According to r²SCAN+rVV10, tetragonal ordered Cd$_{0.5}$Zn$_{0.5}$SnSb$_2$ in I-4m2 has a magnetic moment per atom of 0.0 μB/atom.

According to r2SCAN, tetragonal AlCuV$_2$ in I4/mmm has a magnetic moment per atom of 0.0 μB/atom.

According to r2SCAN, orthorhombic Pd$_{14}$NiCo in Amm2 has a magnetic moment per atom of 0.5 μB/atom.

According to HSE06, the (11-20) surface of BaIrPdO6 in P312 (5.2 Å film) has a magnetic moment per atom of 0.1 μB/atom.

At the LDA level, trigonal IrLaSbO$_6$ in P312 shows a magnetic moment per atom of 0.1 μB/atom.

At the r²SCAN+rVV10 level, SnZrVS6 in P3m1 shows a magnetic moment per atom of 0.1 μB/atom.

At the r2SCAN level, tetragonal In$_2$PtSe$_5$ in I-4m2 shows a magnetic moment per atom of 0.0 μB/atom.

At the r²SCAN+rVV10 level, PtPb2Bi2 in P4bm shows a magnetic moment per atom of 0.0 μB/atom.

According to r2SCAN, orthorhombic PtRh$_5$Cr$_6$ in Immm has a magnetic moment per atom of 1.1 μB/atom.

At the r²SCAN+U level, rhombohedral ULi$_7$O$_6$ in R3 shows a magnetic moment per atom of 0.1 μB/atom.

According to r2SCAN, Ba5Mg4Ga4 in I4/m has a magnetic moment per atom of 0.1 μB/atom.

According to LDA, trigonal MoTiS$_3$Te in P3m1 (at 4 GPa) has a magnetic moment per atom of 0.0 μB/atom.

At the r²SCAN+U level, monoclinic AmURa$_2$O$_6$ in C2/m shows a magnetic moment per atom of 0.0 μB/atom.

At the r²SCAN+U level, AcCuIrO5 in P-1 shows a magnetic moment per atom of 0.0 μB/atom.

According to r²SCAN+rVV10, trigonal Cr$_3$GaTe$_6$ in P3m1 has a magnetic moment per atom of 0.9 μB/atom.

According to r2SCAN, trigonal RuTlSbO$_6$ in P312 has a magnetic moment per atom of 0.2 μB/atom.